First-principles data

Compound; Symmetry; Case; Method; Surface ionization potential (IP) [eV]
tetragonal Ba3GeO5; No. 140; (112)-oriented surface, half a plane of Ba termination above O, from the bulk band edges; HSE06; 3.2
orthorhombic Cu2ZnSnSe2S2; No. 42; (100)-oriented surface, Cu2S2 termination above ZnSnSe2, from the bulk band edges; r2SCAN; 5.5
triclinic SrZr(PO4)2; No. 2; (011)-oriented surface, O termination above 2 O, from the bulk band edges; r2SCAN; 7.9
cubic In2Cr3O12; No. 198; (100)-oriented surface, spin polarisation off; r2SCAN; 7.5